Simulation summary

Fr2CuBrCl3 (I4mm, tetragonal) by r2SCAN+rVV10 -> total DOS at the Fermi energy calculated with SOC 0.12 per eV per atom
Ta2RhAu (Pmmm, orthorhombic) by r2SCAN -> total DOS at the Fermi energy calculated with SOC 0.62 per eV per atom
Fe6Rh5Pt (P2/m, monoclinic) by r2SCAN -> total DOS at the Fermi energy calculated with SOC 0.75 per eV per atom, SOC-corrected cohesive energy 5.14 eV/atom
Hf3FeN (Cmcm, orthorhombic) by r2SCAN -> total DOS at the Fermi energy calculated with SOC 0.56 per eV per atom, SOC-corrected cohesive energy 6.37 eV/atom